| crystal | symmetry | method | least plasma energy over polarisations [eV] | ratio of the second-greatest to the greatest of the three principal plasma energies | share of sunlight that a flat surface absorbs [%] | transmittance of daylight through a film 10 nm thick [%] | plasmonic quality −ε1/ε2 at 633 nm | reflectance at 633 nm [%] |
|---|---|---|---|---|---|---|---|---|
| Cu2LiSi | No. 225 | r2SCAN meta-GGA | 7.76 | 1 | 30 | 72 | 1.72 | 65 |